Computed values

| Crystal | Method | Remark | Result | experiment |
|---|---|---|---|---|
| PtZn–4H-SiC (0001) interface | r2SCAN with HSE06 band edges | this method failed its lab check | electron barrier height 1.81 eV; hole barrier height 1.33 eV | - |
| Fm-3m Au(111) on Pmn21 Cu2CdSiSe4(010) | r2SCAN+rVV10 with HSE06 band edges | this method failed a lab check: a barrier's change between two metals on one substrate | electron barrier height 0.650 eV; hole barrier height 0.924 eV | - |
| Fm-3m Al(111) on Fm-3m CdF2(111) | r2SCAN+rVV10 with HSE06 band edges | this method failed a lab check: a barrier's change between two metals on one substrate | electron barrier height 0.102 eV; hole barrier height 5.12 eV | - |
| film of fcc Ag (110) on monoclinic LaTaO₄ (100) | r2SCAN+rVV10 with HSE06 band edges | this method failed a lab check: a barrier's change between two metals on one substrate | electron barrier height 1.24 eV; hole barrier height 3.75 eV | - |
| film of cubic Ba₃SnO (111) on cubic BaF₂ (111) | r2SCAN+rVV10 with HSE06 band edges | this method failed a lab check: a barrier's change between two metals on one substrate | electron barrier height 1.69 eV; hole barrier height 7.14 eV | - |
| TiB₂–6H-SiC (0001̄) interface | r2SCAN with HSE06 band edges | this method failed its lab check | electron barrier height 0.24 eV; hole barrier height 2.67 eV | - |
| Al (110)/TiS₃ monolayer contact | r2SCAN+rVV10 with HSE06 band edges | the sheet didn't stay whole; this method failed a lab check: a barrier's change between two contacts, against spectra | electron barrier height 0.137 eV; hole barrier height 0.979 eV | - |
| Cu–GaP (001) interface | r2SCAN with HSE06 band edges | this method failed a lab check: a barrier's change between two contacts on one III–V crystal; this method failed a lab check: a barrier's change between two nitrides or other such compounds on Si or Ge | electron barrier height 1.19 eV; hole barrier height 1.04 eV | Cu on GaP: Schottky barrier for electrons 1.2 eV (300 K) |
| interface between CoAl (110) and HfO₂ (101) (tetragonal zirconia type) | r2SCAN+rVV10 with HSE06 band edges | - | electron barrier height 2.16 eV | - |
| film of hexagonal Tc (101̄0) on triclinic HfZrO₄ (110) [baddeleyite (110)] | r2SCAN+rVV10 with HSE06 band edges | this method failed a lab check: a barrier's change between two metals on one substrate | electron barrier height 1.75 eV; hole barrier height 3.62 eV | - |
| PtIn₂–diamond (001) interface | r2SCAN with HSE06 band edges | this method failed its lab check | electron barrier height 4.57 eV; hole barrier height 0.73 eV | - |
| interface between Ir (111) and antifluorite-type Li₂O (110) | r2SCAN+rVV10 with HSE06 band edges | - | electron barrier height 4.18 eV | - |
| Y (0001)/SnSe₂ monolayer contact | r2SCAN+rVV10 with HSE06 band edges | the sheet didn't stay whole; this method failed a lab check: a barrier's change between two contacts, against spectra | electron barrier height -0.0632 eV; hole barrier height 1.50 eV | - |
| film of cubic BaMoO₃ (100) on cubic MgS (100) | r2SCAN+rVV10 with HSE06 band edges | this method failed a lab check: a barrier's change between two metals on one substrate | electron barrier height 1.85 eV; hole barrier height 1.98 eV | - |
| Fm-3m YP(100) on Pnma Sb2Se3(100) | r2SCAN+rVV10 with HSE06 band edges | this method failed a lab check: a barrier's change between two metals on one substrate | electron barrier height 0.290 eV; hole barrier height 1.05 eV | - |
| film of fcc Cu (110) on orthorhombic Na₂PtO₂ (001) | r2SCAN+rVV10 with HSE06 band edges | this method failed a lab check: a barrier's change between two metals on one substrate | electron barrier height 1.48 eV; hole barrier height 1.71 eV | - |